DFT results

compound, space group, functional, remark, result
Se2S, P2_1/c, r²SCAN, -, net magnetic moment 0.00 μB/formula unit
Rh2Si2Se, P2_1/m, r2SCAN+rVV10, -, net magnetic moment 0.00 μB/formula unit
Pt3Ir2Co5, P3m1, optB88-vdW, another spin order may be lower, magnetic moment per formula unit 9.21 μB
Mo2Se3S, P3m1, r2SCAN+D4, -, net magnetisation per formula unit 0.00 μ_B
AgPdTeO6, P-31c, r²SCAN, -, total magnetic moment 1.00 μB per formula unit
TlCuMnO2, Ima2, r²SCAN, -, net moment per formula unit 0.00 μB
Cu3Pd2O5, P4_2/m, r²SCAN, -, total magnetic moment 0.00 μB per formula unit
K2HfZr3N6, Amm2, r²SCAN, -, magnetic moment 0.00 μB/formula unit
Ag2ZnSnSe2S2, C2, r2SCAN+rVV10, -, magnetic moment 0.00 μB/formula unit
AcSnGe, Cmcm, LDA, -, net moment 0.00 μB/formula unit
Fe2OsIr, Fm-3m, r²SCAN, -, net magnetic moment 0.00 μB per formula unit
CrMoPt8, P4/m, r2SCAN+SOC, another spin order may be lower, net moment per formula unit 2.23 μB
LaRuSbO6, P312, r²SCAN, another spin order may be lower, magnetic moment 2.00 μB/formula unit
RbFeCl3, Pm-3m, SCAN+rVV10, -, net magnetic moment 0.00 μB per formula unit
MnIrPtAl, F-43m, r²SCAN, another spin order may be lower, magnetic moment 4.95 μB per formula unit
Mn2Rh3O7(OH), P21/m, r²SCAN, -, magnetic moment per formula unit 0.00 μB
FeCoPd2, Fm-3m, GGA-PBE, another spin order may be lower, magnetic moment 5.57 μB per formula unit
MnO2 (manganese dioxide), R-3m, r2SCAN+U+rVV10, -, magnetic moment per formula unit 3.0 μB
RbMnInF6, Imma, PBE+U, -, magnetic moment 0.00 μB/formula unit
Mn2PtO6, P4_2/mnm, r²SCAN, -, total magnetic moment per formula unit 0.00 μB
Li3SbS4 (lithium thioantimonate), Pmn2_1, r2SCANh, -, total spin moment 0.00 μB/formula unit
AgNbMo2Te6, P6_3/mcm, r2SCAN+rVV10, -, total spin moment 0.00 μB per formula unit
Na2CdGe2Se6, Cc, r²SCAN, -, magnetic moment 0.00 μB per formula unit
L-SbOF, Pnma, HSE, -, total spin moment 0.00 μB per formula unit